WCrPt2 (space group #65) was studied in GGA-PBEsol (remark: not the ground state), where its cell volume V equals 114.5 Å³ and its number of atoms in the cell equals 8.
CaCd3 (space group #221) was studied in r²SCAN, where its cell volume (4 atoms) equals 98.19 Å³.
Within BLYP, ordered In0.25Al0.75P0.5As0.5 (space group #25) is found to have a unit cell volume of 198.9 Å³, a number of atoms in the cell of 8 and a volume per atom of 24.87 Å³.
Within r²SCAN, NaLaGe (space group Pnma) is found to have a volume of the conventional unit cell (Z = 4) of 326.4 Å³.
Zr6RuTeSe (space group P-6) was studied in r²SCAN, where its volume of the conventional unit cell equals 187.3 Å³ and its number of formula units Z equals 1.
HgZn5S6 (space group #156) was studied in MACE-MPA-0+D3(BJ) (machine-learned potential), where its volume of the unit cell (Z = 1) equals 245.4 Å³.
Ti2PbN (space group #166) was studied in r2SCAN-L, where its unit cell volume (hexagonal axes, 12 atoms) equals 185.3 Å³.
YScN2 (space group #123) was studied in PET-MAD-S 1.6 (machine-learned potential), where its cell volume equals 52.58 Å³ and its number of formula units Z equals 1.
Within r²SCAN, Ca2MgZn3 (space group #166) is found to have a unit-cell volume (hexagonal axes) of 387.0 Å³ and a number of formula units Z of 3.
Within r²SCAN, MgAl2P2 (space group #194) is found to have a volume of the unit cell of 194.9 Å³ and a number of atoms in the cell of 10.
Within SevenNet-0 (machine-learned potential), ordered Ta0.5Nb0.5Co2 (space group #187) is found to have a conventional cell volume of 153.1 Å³ and a number of atoms in the cell of 12.
Within GGA-PBEsol, PbLa2TiO6 (space group R-3) is found to have a conventional cell volume (hexagonal axes) of 442.0 Å³ and a number of atoms in the cell of 30.